crystal, space group, theory, lowest zone-center optical phonon frequency (negative if imaginary) [cm-1], direction-averaged lattice contribution to the thermal conductivity at 300 K [W m-1 K-1], lattice thermal conductivity perpendicular to the c axis at 300 K [W m-1 K-1], phonon thermal conductivity along the c-axis at 300 K [W m-1 K-1], orientation-averaged phonon thermal conductivity at 300 K for isotopically pure material [W m-1 K-1]
SrGaSb, "P3m1, No. 156", PET-OMAD-S (machine-learned potential), 112.1, 4.181, 4.579, 3.386, 4.201